Simulation summary

r2SCAN+U gives ZnMnCr2O6 (space group R3) an elastic stiffness constant C11 of 370 GPa, an elastic stiffness constant C12 of 165 GPa, an elastic stiffness constant C13 of 146 GPa, an elastic stiffness constant C33 of 327 GPa, an elastic stiffness constant C44 of 104 GPa and an elastic stiffness constant C14 of 3.7 GPa.
r²SCAN gives CaHf3Zr2N6 (space group C2/m) an elastic stiffness constant C11 of 461 GPa, an elastic stiffness constant C12 of 107 GPa, an elastic stiffness constant C13 of 104 GPa, an elastic stiffness constant C22 of 473 GPa, an elastic stiffness constant C23 of 152 GPa and an elastic stiffness constant C33 of 448 GPa.
r²SCAN gives Sc4RuRh2 (space group R-3m) an elastic stiffness constant C11 of 165 GPa, an elastic stiffness constant C12 of 83.1 GPa, an elastic stiffness constant C13 of 98.4 GPa, an elastic stiffness constant C33 of 143 GPa, an elastic stiffness constant C44 of 51.2 GPa and an elastic stiffness constant C14 of 23.2 GPa.
r²SCAN predicts that NaSm2IrO6 (space group P2_1/c) has an elastic stiffness constant C11 of 190 GPa, an elastic stiffness constant C12 of 105 GPa, an elastic stiffness constant C13 of 82.0 GPa, an elastic stiffness constant C22 of 226 GPa, an elastic stiffness constant C23 of 93.8 GPa and an elastic stiffness constant C33 of 196 GPa.
r²SCAN gives CsB9H14 (space group P-1) an elastic stiffness constant C24 of 1.4 GPa, an elastic stiffness constant C25 of -0.7 GPa, an elastic stiffness constant C26 of -3.1 GPa, an elastic stiffness constant C34 of -1.7 GPa, an elastic stiffness constant C35 of 0.0 GPa and an elastic stiffness constant C36 of -0.9 GPa.
r2SCAN+rVV10 gives C24H18Cl4Mn2N12 (space group P-1) an elastic stiffness constant C11 of 17.0 GPa, an elastic stiffness constant C12 of 12.6 GPa, an elastic stiffness constant C13 of 14.1 GPa, an elastic stiffness constant C22 of 23.0 GPa, an elastic stiffness constant C23 of 9.1 GPa and an elastic stiffness constant C33 of 31.5 GPa.
r²SCAN predicts that AgBi2TaO6 (space group P2_1/c) has an elastic stiffness constant C46 of 4.1 GPa.
r²SCAN gives cubanite (CuFe2S3) (space group Pnma) an elastic stiffness constant C11 of 113 GPa, an elastic stiffness constant C12 of 46.0 GPa, an elastic stiffness constant C13 of 48.3 GPa, an elastic stiffness constant C22 of 108 GPa, an elastic stiffness constant C23 of 55.5 GPa and an elastic stiffness constant C33 of 110 GPa.
r²SCAN gives Cd2V2O7 (space group P-1) an elastic stiffness constant C45 of -1.7 GPa, an elastic stiffness constant C46 of -4.8 GPa and an elastic stiffness constant C56 of 3.2 GPa.
r²SCAN gives AgRhSe4 (space group P2/m) an elastic stiffness constant C46 of -7.4 GPa.
r2SCAN+rVV10 gives NbHTe2 (space group R3m) an elastic stiffness constant C11 of 153 GPa, an elastic stiffness constant C12 of 40.9 GPa, an elastic stiffness constant C13 of 11.3 GPa, an elastic stiffness constant C33 of 40.4 GPa, an elastic stiffness constant C44 of 13.3 GPa and an elastic stiffness constant C14 of 2.9 GPa.
r²SCAN predicts that Sc3O2Se2 (space group C2/m) has an elastic stiffness constant C11 of 151 GPa, an elastic stiffness constant C12 of 79.6 GPa, an elastic stiffness constant C13 of 54.4 GPa, an elastic stiffness constant C22 of 188 GPa, an elastic stiffness constant C23 of 39.5 GPa and an elastic stiffness constant C33 of 187 GPa.
r2SCAN+rVV10 gives C14H21NO (space group P2_1) an elastic stiffness constant C11 of 21.6 GPa, an elastic stiffness constant C12 of 11.2 GPa, an elastic stiffness constant C13 of 5.1 GPa, an elastic stiffness constant C22 of 15.4 GPa, an elastic stiffness constant C23 of 9.5 GPa and an elastic stiffness constant C33 of 19.0 GPa.
r²SCAN gives Sr2InAlS5 (space group Cmc21) an elastic stiffness constant C11 of 120 GPa, an elastic stiffness constant C12 of 39.5 GPa, an elastic stiffness constant C13 of 27.4 GPa, an elastic stiffness constant C22 of 53.3 GPa, an elastic stiffness constant C23 of 48.7 GPa and an elastic stiffness constant C33 of 64.7 GPa.
r²SCAN gives SrPO3F (space group P2_1/c) an elastic stiffness constant C11 of 119 GPa, an elastic stiffness constant C12 of 32.1 GPa, an elastic stiffness constant C13 of 24.2 GPa, an elastic stiffness constant C22 of 151 GPa, an elastic stiffness constant C23 of 37.0 GPa and an elastic stiffness constant C33 of 98.2 GPa.
r2SCAN+U gives Ba2TaMoO6 (space group Fm-3m) an elastic stiffness constant C11 of 336 GPa, an elastic stiffness constant C12 of 85.7 GPa and an elastic stiffness constant C44 of 84.6 GPa.
r²SCAN gives BaCuBS3 (space group C2/m) an elastic stiffness constant C46 of -1.0 GPa.
r²SCAN predicts that MnScInS4 (space group Imma) has an elastic stiffness constant C11 of 117 GPa, an elastic stiffness constant C12 of 43.3 GPa, an elastic stiffness constant C13 of 65.7 GPa, an elastic stiffness constant C22 of 129 GPa, an elastic stiffness constant C23 of 63.5 GPa and an elastic stiffness constant C33 of 97.5 GPa.
r²SCAN gives Hf5TiC5 (space group C2/m) an elastic stiffness constant C46 of 1.1 GPa.
r2SCAN+rVV10 gives monoclinic MnSb2S4 an elastic stiffness constant C11 of 57.4 GPa, an elastic stiffness constant C12 of 29.0 GPa, an elastic stiffness constant C13 of 16.2 GPa, an elastic stiffness constant C22 of 96.3 GPa, an elastic stiffness constant C23 of 18.6 GPa and an elastic stiffness constant C33 of 26.7 GPa.
r2SCAN+U predicts that V3O2F6 (space group P-1) has an elastic stiffness constant C44 of 33.1 GPa, an elastic stiffness constant C55 of 64.0 GPa, an elastic stiffness constant C66 of 80.3 GPa, an elastic stiffness constant C14 of -5.2 GPa, an elastic stiffness constant C15 of -2.0 GPa and an elastic stiffness constant C16 of 1.4 GPa.
r2SCAN+rVV10 gives Cr2TaSe6 (space group C2/m) an elastic stiffness constant C46 of 14.8 GPa.
r²SCAN predicts that ScSe2 (space group C2/m) has an elastic stiffness constant C46 of 12.1 GPa.
r2SCAN+U gives α-Co2P2O7 an elastic stiffness constant C46 of -17.3 GPa.